First-principles data

When monoclinic C₄O₂SCl₄ in C2/c is calculated with r2SCAN+rVV10, the avg. Bader charge (C) is 0.10 e, the avg. Bader charge (O) is -1.33 e, the avg. Bader charge (S) is 2.73 e and the avg. Bader charge (Cl) is -0.11 e. We ran DFT (r2SCAN) on cubic CuPtSi in F-43m and found that its avg. Bader charge (Pt) is -1.33 e, its avg. Bader charge (Cu) is 0.19 e and its avg. Bader charge (Si) is 1.14 e. When La4YSe7 in Cm is calculated with r2SCAN+rVV10, the avg. Bader charge (La) is 1.80 e, the avg. Bader charge (Y) is 1.91 e and the avg. Bader charge (Se) is -1.30 e. When monoclinic Pt₃RhTi in C2/m is calculated with DFT (r2SCAN), the avg. Bader charge (Ti) is 1.63 e, the avg. Bader charge (Rh) is -0.07 e and the avg. Bader charge (Pt) is -0.52 e. When trigonal In₂CuNi₃Zr₂ in P3m1 is calculated with DFT (r2SCAN), the avg. Bader charge (Zr) is 1.58 e, the avg. Bader charge (Ni) is -0.86 e, the avg. Bader charge (Cu) is -0.65 e and the avg. Bader charge (In) is 0.03 e. When trigonal Sc₄C₂F₃ in P-3m1 is calculated with r2SCAN+rVV10, the avg. Bader charge (Sc) is 1.75 e, the avg. Bader charge (C) is -2.21 e and the avg. Bader charge (F) is -0.86 e. When monoclinic Ba₆TeSe₂S₃ in C2/m is calculated with r2SCAN+rVV10, the avg. Bader charge (Ba) is 1.44 e, the avg. Bader charge (Te) is -1.37 e, the avg. Bader charge (Se) is -1.44 e and the avg. Bader charge (S) is -1.47 e. When orthorhombic CaCsP₃O₉ in Pnma is calculated with DFT (r2SCAN), the avg. Bader charge (Cs) is 0.92 e, the avg. Bader charge (Ca) is 1.70 e, the avg. Bader charge (P) is 3.86 e and the avg. Bader charge (O) is -1.58 e. When orthorhombic Rh₄Mg₉Sc₁₁ in Cmmm is calculated with DFT (r2SCAN), the avg. Bader charge (Sc) is 1.17 e and the avg. Bader charge (Rh) is -3.02 e. We ran DFT (r2SCAN) on monoclinic Mg₈Sc₂Y in C2/m and found that its avg. Bader charge (Y) is 0.85 e, its avg. Bader charge (Sc) is 0.84 e and its avg. Bader charge (Mg) is -0.32 e. When hexagonal MoCa₃N₃ in P6₃/m is calculated with DFT (r2SCAN), the avg. Bader charge (Ca) is 1.41 e, the avg. Bader charge (Mo) is 1.07 e and the avg. Bader charge (N) is -1.74 e. We ran r2SCAN+U on monoclinic VTiY₂O₆ in P2₁/c and found that its avg. Bader charge (Y) is 2.22 e, its avg. Bader charge (Ti) is 2.32 e, its avg. Bader charge (V) is 1.58 e and its avg. Bader charge (O) is -1.39 e.